Computed values

Compound; Symmetry; Method; Formation energy per atom [eV per atom]
Ba5Nb4O15; P-3m1; HSE06; -3.02
SnGe2N4; R-3m; HSE06+D3; -0.06